First-principles data

With r2SCAN meta-GGA, we obtain for a substitutionally disordered alloy of Ca2Ga1.5Al0.5O5 (space group Ima2) a mean atomic volume of 11.9 Å3/atom.
Calculations on orthorhombic LiNdGe2 (space group Pnma) with r2SCAN meta-GGA yield an average Bader charge of Li of 0.85 e, an average Bader charge of Nd of 1.46 e and an average Bader charge of Ge of -1.15 e.
With r²SCAN+rVV10 with HSE06 band edges, we obtain for a Tm-on-In antisite defect in monoclinic Na3Tm2InSe6 (space group C2/m) (in the growth regime where the defect forms most readily) (remark: Its formation energy is below zero at every Fermi level, so either the crystal takes up this defect in bulk, or a competing phase that would limit it isn't listed) an energy of formation for net charge 0 with the electron chemical potential at the VBM of -0.20 eV.
Calculations on monoclinic Rb3Ce2InSe6 (space group C2/m) with r²SCAN+rVV10 yield an energy above the ground-state hull of 61 meV per atom, a cohesive energy (E_coh) of 4.16 eV atom⁻¹ and a calculated density of 4.94 g/cm3.
With r²SCAN+U, we obtain for AcMnAsO6 (space group P312) a zz component of the Mn electric-field-gradient tensor in its principal axis system of 1.38 ×10²¹ V/m², a Mn-site field-gradient asymmetry parameter of 0.01, a Mn NQCC (absolute value) of 11.0 MHz, a position of the highest-frequency peak in the manganese NQR spectrum of 3.30 MHz, a zz component of the Ac electric-field-gradient tensor in its principal axis system of -40.5 ×10²¹ V/m² and an Ac-site field-gradient asymmetry parameter of 0.00.
With r2SCAN meta-GGA, we obtain for hexagonal Mn2CoPo3 (space group P63/mcm) an E_f of -0.07 eV atom⁻¹.
With r²SCAN+U, we obtain for BaFePoO6 (space group C2) a VB effective density of states at 300 K of 2.1e+20 per cm³, a valence-band separation E_v1 − E_v2 within the VBM spin channel of 0.83 eV and a separation of the valence-band edges of the two spin channels of 0.79 eV.
Calculations on triclinic ordered InSn0.5Ge0.5As (space group P1) with MACE-MPA-0 (machine-learned potential) yield a lowest zone-center optical phonon frequency (negative if imaginary) of 32.82 cm-1.
Calculations on monoclinic Ho2CuB4O10 (space group P21/c) with HSE06 hybrid DFT (remark: 4f levels left out) yield a computed bandgap energy of 3.83 eV.
With LDA (VWN), we obtain for rhombohedral TiF (space group R-3m) (remark: doubtful: the average over energy may be far from the value at the Fermi level itself, and can even change the other way) an average DOS within approximately ±0.2 eV of the Fermi level of 0.336 states/eV per atom and a mean Fermi speed of 1.646 10⁵ m/s.
Calculations on orthorhombic YZrNi2 (space group Amm2) with r2SCAN meta-GGA yield a real part of the dielectric constant at a wavelength of 633 nm of -1.3 and an imaginary permittivity ε″ at 633 nm of 20.
Calculations on tetragonal Ir2TaGa (space group I4/mmm) with r2SCAN meta-GGA (remark: metallic, and in good metals electrons carry most of the heat) yield a bulk/shear modulus ratio of 2.83, a longitudinal acoustic velocity of 4.82 km s⁻¹, a shear wave velocity of 2.36 km s⁻¹, an average sound velocity of 2.65 km s⁻¹, a characteristic Debye temperature Θ of 321 K and a minimum phonon thermal conductivity of 0.87 W/m·K.
With PBEsol+DMFT, we obtain for FeCoNiZnN (space group Pmmm) a long-time d-shell moment in the paramagnet (maximum over sites) of 1.793 Bohr magnetons, a maximum instantaneous local moment of a d shell of 2.293 Bohr magnetons and a quasiparticle mass enhancement of 3.332.
Calculations on YRh4GaSn2 (space group R-3m) with r2SCAN meta-GGA yield an imaginary part of the dielectric constant due to interband transitions at 3 eV of 12 and an imaginary part of the dielectric constant due to interband transitions at 5 eV of 7.9.
With r²SCAN+rVV10 with HSE06 band edges, we obtain for Ni substituting for In in 2H-InAs (in the growth regime where the defect forms most readily) an energy of defect formation with the Fermi level at the gap centre of 1.76 eV.
Calculations on tetragonal Ca4Sb2N (space group I4/mmm) with r²SCAN+rVV10 (remark: metallic, and in good metals electrons carry most of the heat) yield a bulk/shear modulus ratio of 1.88, a longitudinal acoustic velocity of 4.82 km s⁻¹, a shear wave velocity of 2.69 km s⁻¹, an average sound velocity of 3.00 km s⁻¹, a characteristic Debye temperature Θ of 302 K and a minimum phonon thermal conductivity of 0.65 W/m·K.
Calculations on orthorhombic BaAg2GaO4 (space group I222) with r2SCAN meta-GGA yield a net magnetization of 0.00 μB per atom.
With r2SCAN meta-GGA, we obtain for CaPt3In2 (space group P6/mmm) a spectral extent of optical hyperbolicity of 0.00 eV and a mean imaginary dielectric constant ε₂ due to interband transitions at wavelengths of 800 to 2500 nm of 32.
With r²SCAN with HSE06 band edges, we obtain for O vacancy in La2MgTiO6 (space group P21/c) (site 4e at 0.33 0.22 0.04) (remark: further charges may be stable) a no. of unpaired e⁻ (charge +2) of 0.00, a no. of unpaired e⁻ (charge +1) of 1 and a no. of unpaired e⁻ (charge 0) of 0.00.
Calculations on Heusler Co2FeSi (110) with r²SCAN+rVV10 yield a WF of 4.96 eV.
Calculations on the (100) surface of TiV2O4 (space group Fd-3m) (ending in half a plane of V2O4 over Ti, from the bulk band edges) with r²SCAN+U yield an E_vac − E_CBM of 3.24 eV.
With r²SCAN+rVV10, we obtain for tetragonal Ca3SnTe4 (space group P4/mmm) an ω_max of 214 cm-1, a highest LO phonon frequency at Γ of 210 cm-1, an arithmetic mean of the phonon frequencies of 113 cm-1, a Debye temperature from the first moment of the phonon density of states of 217 K, a largest frequency gap in the phonon band structure of 21 cm-1 and a phonon zero-point energy E_ZP of 21.0 meV per atom.
Calculations on NbMnCo4 (space group F-43m) with r2SCAN meta-GGA yield a largest atomic magnetic moment of 3.64 Bohr magnetons, a net magnetization of 1.46 T, a magnitude of the spin polarization at the Fermi level of 35 % and an energy of the lowest non-ferromagnetic order relative to the ferromagnetic state of 76 meV per magnetic atom.
With r2SCAN meta-GGA, we obtain for orthorhombic Ba2Au3P (space group Pmm2) a Ba 5p PDOS per atom integrated over occupied states of 6.0, a DOS-weighted average of E − E_F over occupied Ba 5p states of -13.84 eV, an Au 5d PDOS per atom integrated over occupied states of 9.8, a DOS-weighted average of E − E_F over occupied Au 5d states of -4.62 eV, a P 3p PDOS per atom integrated over occupied states of 4.4 and a DOS-weighted average of E − E_F over occupied P 3p states of -2.93 eV.
With DFT (PBEsol), we obtain for the (10-10) surface of LaScPt2Ge2 (space group P-3m1) (7.6 Å film) an average nearest-neighbor distance ⟨d_NN⟩ of 2.630 Å, a slab thickness between the outermost nuclei of 6.274 Å and a shortest nearest-neighbor distance of 2.428 Å.
Calculations on hexagonal ScMgZn (space group P-62m) with r2SCAN meta-GGA yield a single-crystal elastic constant C11 of 115 GPa, a single-crystal elastic constant C12 of 26.2 GPa, a single-crystal elastic constant C13 of 59.1 GPa, a single-crystal elastic constant C33 of 72.0 GPa and a single-crystal elastic constant C44 of 69.8 GPa.
With r²SCAN with spin–orbit coupling, we obtain for tetragonal Ba4BiAsO (space group I4mm) (remark: The undoped crystal's own electrons and holes change the coefficient by 10 μV/K or more up to 10¹⁸ per cm³ at 600 K and up to 10¹⁹ at 900 K, and the second set's often at heavier doping and lower temperature too. Those values hang on the gap, and on giving electrons and holes the same relaxation time. r2SCAN usually makes a gap too narrow. HSE06 gives these bands a gap of 0.70 eV) an intrinsic S_aa(600 K) of -20 μV K⁻¹, an intrinsic S_aa(900 K) of -36 μV K⁻¹, an undoped c-axis Seebeck coefficient at 300 K of -246 μV K⁻¹, an undoped c-axis Seebeck coefficient at 600 K of -204 μV K⁻¹ and an undoped c-axis Seebeck coefficient at 900 K of -169 μV K⁻¹.
Calculations on TiCu4Au (space group F-43m) with r2SCAN meta-GGA yield an average Bader volume of Ti of 10.4 Å³, an average Bader volume of Cu of 11.9 Å³ and an average Bader volume of Au of 20.2 Å³.
Calculations on tetragonal Sc2TiInN (space group P4/mmm) with r2SCAN meta-GGA yield a Fermi-level density of states of 0.42 per eV per atom.
Calculations on cubic double perovskite Sr2MnWO6 (space group Fm-3m) with r²SCAN+U yield a density of states effective mass for electrons of 5.7 m_e, an effective DOS N_c (T = 300 K) of 3.4e+20 per cm³, an energy separation to the next conduction band of the same spin of 0.08 eV, a m_h* of 9.7 m_e, a m*_DOS,h of 16 m_e and a VB effective density of states at 300 K of 1.6e+21 per cm³.
With r2SCAN meta-GGA, we obtain for rhombohedral CmZn3As3 (space group R-3) a Zn–As nearest-neighbor distance of 2.50 Å and a d_NN(Cm–As) of 2.96 Å.
Calculations on monoclinic C7H10CuF6NS2 (space group C2/c) with r²SCAN+rVV10 shifted to the HSE06 gap yield an E_onset (direct absorption, α = 1/μm) of 3.36 eV, a computed onset energy in excess of the band gap E_g of 0.08 eV, an E_onset (direct absorption, α = 10/μm) of 3.92 eV, an α_dir(589 nm) of 0.00 per μm and a theoretical maximum power conversion efficiency of a 0.5 μm thick solar cell from direct absorption of 1.3 %.